First-principles data

When monoclinic C₁₅H₁₈O₂S (P2₁) is calculated with r²SCAN+rVV10, the electrons per atom (filled shells, S 3p) is 3.9 and the band centre from the valence band top (filled shells, S 3p) is -3.21 eV.
We ran r²SCAN+rVV10 on tetragonal CaScBi (I4/mmm) and found that its electrons per atom (filled shells, Sc 3d) is 1.9, its band centre from the Fermi level (filled shells, Sc 3d) is -1.42 eV, its electrons per atom (filled shells, Bi 6s) is 1.7, its band centre from the Fermi level (filled shells, Bi 6s) is -11.55 eV, its electrons per atom (filled shells, Bi 6p) is 4.5 and its band centre from the Fermi level (filled shells, Bi 6p) is -3.06 eV.
We ran r²SCAN on orthorhombic AgPtPS₂ (Cmc2₁) and found that its electrons per atom (filled shells, S 3p) is 4.6 and its band centre from the valence band top (filled shells, S 3p) is -3.80 eV.
When ThPa2O7 (R-3m) is calculated with r²SCAN, the electrons per atom (filled shells, Th 6d) is 1.3, the band centre from the valence band top (filled shells, Th 6d) is -3.36 eV, the electrons per atom (filled shells, Th 5f) is 0.6, the band centre from the valence band top (filled shells, Th 5f) is -2.03 eV, the electrons per atom (filled shells, Pa 6d) is 1.5 and the band centre from the valence band top (filled shells, Pa 6d) is -3.10 eV.
When triclinic C₈H₁₀ClN₃O₂ (P1̄) is calculated with r²SCAN+rVV10, the electrons per atom (filled shells, N 2p) is 3.7, the band centre from the valence band top (filled shells, N 2p) is -5.32 eV, the electrons per atom (filled shells, Cl 3p) is 5.7 and the band centre from the valence band top (filled shells, Cl 3p) is -0.16 eV.
When triclinic ZnInF₄ (P1) is calculated with r²SCAN, the electrons per atom (filled shells, Zn 3d) is 10, the band centre from the valence band top (filled shells, Zn 3d) is -4.61 eV, the electrons per atom (filled shells, In 5s) is 0.8, the band centre from the valence band top (filled shells, In 5s) is -3.69 eV, the electrons per atom (filled shells, In 5p) is 0.8 and the band centre from the valence band top (filled shells, In 5p) is -3.56 eV.
When orthorhombic Y₆RhCu₅ (Cmmm) is calculated with r²SCAN, the electrons per atom (filled shells, Y 4d) is 2.2, the band centre from the Fermi level (filled shells, Y 4d) is -2.04 eV, the electrons per atom (filled shells, Rh 4d) is 8.4, the band centre from the Fermi level (filled shells, Rh 4d) is -2.42 eV, the electrons per atom (filled shells, Cu 3d) is 9.7 and the band centre from the Fermi level (filled shells, Cu 3d) is -3.15 eV.
When tetragonal La₃MgPd₁₂ (P4/mmm) is calculated with r²SCAN, the electrons per atom (filled shells, La 5d) is 2.2, the band centre from the Fermi level (filled shells, La 5d) is -2.93 eV, the electrons per atom (filled shells, La 4f) is 0.3, the band centre from the Fermi level (filled shells, La 4f) is -2.36 eV, the electrons per atom (filled shells, Pd 4d) is 9.3 and the band centre from the Fermi level (filled shells, Pd 4d) is -2.54 eV.
When Ba8Pd2PtAu (P2/m) is calculated with r²SCAN, the electrons per atom (filled shells, Ba 5p) is 6.0, the band centre from the Fermi level (filled shells, Ba 5p) is -14.39 eV, the electrons per atom (filled shells, Pd 4d) is 9.7, the band centre from the Fermi level (filled shells, Pd 4d) is -2.90 eV, the electrons per atom (filled shells, Pt 5d) is 9.5 and the band centre from the Fermi level (filled shells, Pt 5d) is -3.04 eV.
When orthorhombic Sc₃RhGa₂AlGe₂ (Amm2) is calculated with r²SCAN, the electrons per atom (filled shells, Ge 4p) is 3.2 and the band centre from the Fermi level (filled shells, Ge 4p) is -3.54 eV.
We ran r²SCAN+rVV10 on tetragonal Sn₅BiSb₄ (I4/mmm) and found that its electrons per atom (filled shells, Sn 5s) is 1.6, its band centre from the Fermi level (filled shells, Sn 5s) is -6.87 eV, its electrons per atom (filled shells, Sn 5p) is 2.3, its band centre from the Fermi level (filled shells, Sn 5p) is -3.40 eV, its electrons per atom (filled shells, Bi 6s) is 1.7 and its band centre from the Fermi level (filled shells, Bi 6s) is -10.94 eV.
We ran r²SCAN+U on Na2UF6 (Immm) and found that its electrons per atom (filled shells, U 6d) is 1.1, its band centre from the valence band top (filled shells, U 6d) is -5.75 eV, its electrons per atom (filled shells, U 5f) is 2.6, its band centre from the valence band top (filled shells, U 5f) is -1.11 eV, its electrons per atom (filled shells, F 2p) is 5.5 and its band centre from the valence band top (filled shells, F 2p) is -4.66 eV.
When rhombohedral AlAsO₃ (R3̄) is calculated with r²SCAN+rVV10, the electrons per atom (filled shells, O 2p) is 5.1 and the band centre from the valence band top (filled shells, O 2p) is -3.64 eV.
We ran r²SCAN on YFePdGe2 (I-4m2) and found that its electrons per atom (filled shells, Ge 4s) is 1.4, its band centre from the Fermi level (filled shells, Ge 4s) is -9.44 eV, its electrons per atom (filled shells, Ge 4p) is 3.1 and its band centre from the Fermi level (filled shells, Ge 4p) is -3.54 eV.
We ran r²SCAN on rhombohedral LaSc₂Zn₉ (R3̄m) and found that its electrons per atom (filled shells, La 5d) is 3.2, its band centre from the Fermi level (filled shells, La 5d) is -2.32 eV, its electrons per atom (filled shells, La 4f) is 0.2, its band centre from the Fermi level (filled shells, La 4f) is -1.44 eV, its electrons per atom (filled shells, Sc 3d) is 2.1 and its band centre from the Fermi level (filled shells, Sc 3d) is -1.42 eV.
We ran r²SCAN+rVV10 on triclinic C₁₁H₁₄N₂OS (P1̄) and found that its electrons per atom (filled shells, C 2p) is 2.8, its band centre from the valence band top (filled shells, C 2p) is -4.77 eV, its electrons per atom (filled shells, H 1s) is 0.6, its band centre from the valence band top (filled shells, H 1s) is -5.40 eV, its electrons per atom (filled shells, O 2p) is 4.6 and its band centre from the valence band top (filled shells, O 2p) is -3.73 eV.
When YAu3F12 (R-3c) is calculated with r²SCAN, the electrons per atom (filled shells, Y 4d) is 0.9, the band centre from the valence band top (filled shells, Y 4d) is -4.05 eV, the electrons per atom (filled shells, Au 5d) is 8.6, the band centre from the valence band top (filled shells, Au 5d) is -2.75 eV, the electrons per atom (filled shells, F 2p) is 5.5 and the band centre from the valence band top (filled shells, F 2p) is -2.84 eV.
When tetragonal BaInGa₃ (I4mm) is calculated with r²SCAN, the electrons per atom (filled shells, Ga 4s) is 1.2, the band centre from the Fermi level (filled shells, Ga 4s) is -6.22 eV, the electrons per atom (filled shells, Ga 4p) is 2.2 and the band centre from the Fermi level (filled shells, Ga 4p) is -3.11 eV.
We ran r²SCAN on tetragonal LaY₂In₂ (P4/mbm) and found that its electrons per atom (filled shells, La 5d) is 2.2, its band centre from the Fermi level (filled shells, La 5d) is -1.06 eV, its electrons per atom (filled shells, La 4f) is 0.1, its band centre from the Fermi level (filled shells, La 4f) is -0.71 eV, its electrons per atom (filled shells, Y 4d) is 2.0 and its band centre from the Fermi level (filled shells, Y 4d) is -1.38 eV.
When cubic Gd₃Sb₅O₁₂ (I4̄3m) is calculated with r²SCAN, the electrons per atom (filled shells, Gd 5d) is 1.1, the band centre from the valence band top (filled shells, Gd 5d) is -3.26 eV, the electrons per atom (filled shells, Gd 4f) is 7.1, the band centre from the valence band top (filled shells, Gd 4f) is -2.80 eV, the electrons per atom (filled shells, Sb 5s) is 1.5 and the band centre from the valence band top (filled shells, Sb 5s) is -5.98 eV.
When triclinic C₈H₈O₂Se (P1̄) is calculated with r²SCAN+rVV10, the electrons per atom (filled shells, C 2p) is 2.7, the band centre from the valence band top (filled shells, C 2p) is -5.10 eV, the electrons per atom (filled shells, H 1s) is 0.7, the band centre from the valence band top (filled shells, H 1s) is -5.52 eV, the electrons per atom (filled shells, O 2p) is 4.5 and the band centre from the valence band top (filled shells, O 2p) is -4.58 eV.
We ran r²SCAN+rVV10 on La6SbAs2Te3 (C2/m) and found that its electrons per atom (filled shells, La 5d) is 2.1, its electrons per atom (filled shells, La 4f) is 0.2, its band centre from the Fermi level (filled shells, La 4f) is -2.19 eV, its electrons per atom (filled shells, Sb 5s) is 1.5, its band centre from the Fermi level (filled shells, Sb 5s) is -9.25 eV and its electrons per atom (filled shells, Sb 5p) is 3.7.
We ran r²SCAN on V6IrPt (Pm-3) and found that its electrons per atom (filled shells, V 3d) is 4.0, its band centre from the Fermi level (filled shells, V 3d) is -2.00 eV, its electrons per atom (filled shells, Ir 5d) is 7.8, its band centre from the Fermi level (filled shells, Ir 5d) is -4.11 eV, its electrons per atom (filled shells, Pt 5d) is 8.7 and its band centre from the Fermi level (filled shells, Pt 5d) is -5.04 eV.
We ran r²SCAN on orthorhombic YbHfO₃ (Pnma) and found that its electrons per atom (filled shells, O 2p) is 4.9 and its band centre from the valence band top (filled shells, O 2p) is -6.28 eV.
When RbEuIrH6 (F-43m) is calculated with r²SCAN, the electrons per atom (filled shells, Rb 4p) is 6.0, the band centre from the valence band top (filled shells, Rb 4p) is -11.71 eV, the electrons per atom (filled shells, Eu 5d) is 1.1, the band centre from the valence band top (filled shells, Eu 5d) is -4.59 eV, the electrons per atom (filled shells, Eu 4f) is 7.0 and the band centre from the valence band top (filled shells, Eu 4f) is -0.04 eV.
When BaLaCuRuO6 (I-4) is calculated with r²SCAN+U, the electrons per atom (filled shells, Ba 5p) is 5.9, the band centre from the valence band top (filled shells, Ba 5p) is -10.79 eV, the electrons per atom (filled shells, La 5d) is 1.1, the band centre from the valence band top (filled shells, La 5d) is -3.37 eV, the electrons per atom (filled shells, La 4f) is 0.2 and the band centre from the valence band top (filled shells, La 4f) is -2.44 eV.
We ran r²SCAN on orthorhombic CuGaAl₂ (Cmcm) and found that its electrons per atom (filled shells, Al 3p) is 2.2 and its band centre from the Fermi level (filled shells, Al 3p) is -4.20 eV.
We ran r²SCAN on hexagonal Ho₃(SeO₃)₄F (P6₃mc) and found that its electrons per atom (filled shells, F 2p) is 5.6 and its band centre from the valence band top (filled shells, F 2p) is -3.87 eV.
When cubic Cs₂NaTlBr₆ (Fm3̄m) is calculated with r²SCAN+rVV10, the electrons per atom (filled shells, Cs 5p) is 6.0, the band centre from the valence band top (filled shells, Cs 5p) is -6.49 eV, the electrons per atom (filled shells, Tl 6s) is 1.1, the band centre from the valence band top (filled shells, Tl 6s) is -5.71 eV, the electrons per atom (filled shells, Tl 6p) is 1.4 and the electrons per atom (filled shells, Br 4p) is 5.5.
We ran r²SCAN on hexagonal LiBH4 (P63mc) and found that its electrons per atom (filled shells, B 2p) is 2.9, its band centre from the valence band top (filled shells, B 2p) is -0.84 eV, its electrons per atom (filled shells, H 1s) is 1.0 and its band centre from the valence band top (filled shells, H 1s) is -2.16 eV.
When orthorhombic Sr₄InBi (Pmmn) is calculated with r²SCAN, the electrons per atom (filled shells, Bi 6p) is 4.9 and the band centre from the Fermi level (filled shells, Bi 6p) is -2.50 eV.
When orthorhombic ThTl (Pbcm) is calculated with r²SCAN, the electrons per atom (filled shells, Tl 6p) is 2.0 and the band centre from the Fermi level (filled shells, Tl 6p) is -1.68 eV.